First-principles data

[r²SCAN] CaNi₃P₂ (space group C2/m, monoclinic): enthalpy of formation = -0.80 eV per atom
[optB88-vdW] PbGe₂SeTe₂ (space group Immm, orthorhombic) (remark: doubtful: it includes the strain energy of another functional's geometry): enthalpy of formation = -0.24 eV per atom
[r2SCAN+rVV10] Mg₂In₁₂Sn₁₀PTe₂₃ (space group Imm2, orthorhombic): enthalpy of formation = -0.36 eV per atom
[r²SCAN] Y₂SiTe (space group R3̄m, rhombohedral): enthalpy of formation = -1.30 eV per atom
[r²SCAN] Zr₃RhAu₂Al₃ (space group P6̄2m, hexagonal): enthalpy of formation = -0.83 eV per atom
[optB86b-vdW] C₂H₃P₅O₂ (space group P2₁2₁2₁, orthorhombic) (remark: doubtful: it includes the strain energy of another functional's geometry): enthalpy of formation = -0.19 eV per atom
[MACE-MPA-0 (machine-learned potential)] YOH (space group R3̄m, rhombohedral): enthalpy of formation = -2.41 eV per atom
[HSE06] Ba₂Al₃Ge (space group P6̄m2, hexagonal) (remark: doubtful: it includes the strain energy of another functional's geometry): enthalpy of formation = -0.37 eV per atom
[AM05] CaZn2O3 (space group I-4m2): enthalpy of formation = -1.79 eV per atom
[r2SCAN+rVV10] Rb₄Sc₃PuTe₈ (space group R3̄m, rhombohedral): enthalpy of formation = -1.46 eV per atom
[r2SCAN+rVV10] Hg₂UF₆ (space group P3̄1m, trigonal): enthalpy of formation = -2.83 eV per atom
[LDA] CaMgS₂ (space group Cmcm, orthorhombic): enthalpy of formation = -1.87 eV per atom